| formula | symmetry | system | theory | result |
|---|---|---|---|---|
| BaHfOS2 | P4/mmm | n-type carriers | r2SCAN + SOC | thermoelectric power at 300 K and a carrier density of 1e+18 cm⁻³ -392 μV K⁻¹; thermoelectric power at 300 K and a carrier density of 1e+19 cm⁻³ -203 μV K⁻¹; thermoelectric power at 300 K and a carrier density of 1e+20 cm⁻³ -65 μV K⁻¹ |
| KPt2Se3 | R-3m | n-type carriers | HSE06 + SOC | thermoelectric power at 300 K and a carrier density of 1e+18 cm⁻³ -465 μV K⁻¹; thermoelectric power at 300 K and a carrier density of 1e+19 cm⁻³ -270 μV K⁻¹; thermoelectric power at 300 K and a carrier density of 1e+20 cm⁻³ -105 μV K⁻¹; thermoelectric power at 300 K and a carrier density of 1e+21 cm⁻³ -27 μV K⁻¹ |